Simulation summary

At the r2SCAN meta-GGA level, triclinic Bi4F2O5 in #2 shows a principal EFG component Vzz at the F site of -4.69 ×10²¹ V/m² and an asymmetry parameter of the electric field gradient at F of 0.97.
At the r2SCAN meta-GGA level, YInAl2 in P4/mmm shows a principal EFG component Vzz at the Al site of 2.30 ×10²¹ V/m², an asymmetry parameter of the electric field gradient at Al of 0.14, an Al quadrupolar coupling constant CQ (absolute value) of 8.14 MHz and an Al NQR frequency ν_NQR (highest line) of 2.43 MHz.